Computed values

NaMn(CN)3 in R-3
functional: r²SCAN
electrons per atom (filled shells, Mn 3d): 5.5
band centre from the valence band top (filled shells, Mn 3d): -2.31 eV
electrons per atom (filled shells, C 2p): 2.4
band centre from the valence band top (filled shells, C 2p): -4.66 eV
electrons per atom (filled shells, N 2p): 3.8
band centre from the valence band top (filled shells, N 2p): -4.66 eV

MgAuSb in F-43m
functional: HSE06
calculated band gap with spin-orbit coupling: 0.00 eV

K4Na2BiSb in P-6m2
functional: r²SCAN + SOC
valence spin splitting: 0.00 meV
conduction spin splitting: 0.00 meV

Ta6MnAl6 in R-3m
functional: r²SCAN
formation energy: -0.3 eV/atom

SbPS4 in P21/m
functional: r²SCAN+rVV10
field gradient Vzz (Sb): -17.5 ×10²¹ V/m²
field gradient's asymmetry (Sb): 0.25
quadrupole coupling size (Sb): 230 MHz
highest NQR line (Sb): 68.2 MHz
field gradient Vzz (P): 1.60 ×10²¹ V/m²
field gradient's asymmetry (P): 0.19

Sr3Ga2SnPb in Imm2, on the lattice of Sr3Ga2SnGe
functional: HSE06
density of states within about 0.2 eV of the Fermi level: 0.238 states/eV per atom

Sr4(CN2)N2(100) slab in Pnma, Sr termination above N, N and Sr
functional: r²SCAN
remark: The ionisation energy lies outside the usual range, so it may be wrong
outer atoms move out from slab middle (Sr): -0.39 Å

Ti3WC4 in Pm-3m
functional: r²SCAN
mean surface energy of the equilibrium shape: 1.61 J/m²
share of the equilibrium shape on its main form of face: 100 %
flatness of the equilibrium shape: 1
elongation of the equilibrium shape: 1
formation energy of a 5 nm particle: -0.631 eV per atom

ordered ZnSe0.5S0.5 in P-4m2
functional: HSE06
calculated least direct gap: 2.82 eV

Na2PtC2 in P-3m1, for T = 300 K
functional: r²SCAN
frequency below which heat is carried (50%): 61 cm-1
frequency below which heat is carried (90%): 487 cm-1

Ra2B2O5 in P-1
functional: r²SCAN
shear modulus: 16.7 GPa
Young's modulus: 45.1 GPa
Poisson ratio: 0.35
density: 6.12 g/cm³
hydrostatic bulk modulus: 38.1 GPa
universal anisotropy index: 4.6

Sm4SbSe3 in I4/mmm, -3% biaxial strain parallel to (001), zero out-of-plane strain
functional: r²SCAN
density of states within about 0.2 eV of the Fermi level: 1.701 states/eV per atom
spin polarisation near the Fermi level: 97.14 %
largest spin moment on one atom: 5.669 μB
energy relative to the unstrained cell: 22.78 meV/atom
mean in-plane stress, positive in tension: -4.646 GPa

CrMnPd6 in P4/mmm, zinc substitutional on manganese, 1 in every 4 substituted
functional: SevenNet-l3i5 (machine-learned potential)
substitution energy: -0.4 eV

Co3Al in Cmcm
functional: r²SCAN
states at the Fermi level: 0.68 per eV per atom

HfPdGe in P2_1/m
functional: r²SCAN
nearest neighbours (Pd–Ge): 2.50 Å
nearest neighbours (Hf–Ge): 2.74 Å

Tl2VHCl6 in P21/c
functional: r²SCAN+U+rVV10
sizes of spin moments (with spin-orbit coupling, V): 1.76 μB
net spin moment (with spin-orbit coupling): 2.00 μB per formula unit

WMoTeSe3 in P3m1
functional: r²SCAN shifted to the HSE06 gap + SOC
refractive index at long wavelengths: 3.69
electronic permittivity: 13.6
refractive index at 589 nm: 4.31
birefringence at long wavelengths: 0.781
birefringence at 589 nm: 1.139
onset of direct absorption at 1 per μm: 1.27 eV

Sr2YPd4Ge3 in P-4m2
functional: r²SCAN
interband ε2 (0.5 eV): 62
interband ε2 (0.75 eV): 43
interband ε2 (1 eV): 28
interband ε2 (1.25 eV): 23
interband ε2 (1.5 eV): 18
interband ε2 (2 eV): 12

Ca2MgScSe4 in P2/m
functional: r²SCAN
bulk modulus: 63 GPa

MgFe3Al9 in C2/m
functional: r²SCAN
states at the Fermi level: 0.37 per eV per atom

K6Ni3Sb2P4 in Cmcm
functional: r²SCAN
formation energy: -0.5 eV/atom

CuGe3N4 in Aea2
functional: HSE06
calculated least direct gap: 1.84 eV

CaU(PO4)2 in Pnma
functional: r²SCAN+U
sizes of spin moments (with spin-orbit coupling, U): 1.60 μB
net spin moment (with spin-orbit coupling): 1.88 μB per formula unit

Ca3Si2O7 in P21/c
functional: r²SCAN
elastic constant (C11): 171 GPa
elastic constant (C12): 64.7 GPa
elastic constant (C13): 68.5 GPa
elastic constant (C22): 153 GPa
elastic constant (C23): 59.7 GPa
elastic constant (C33): 133 GPa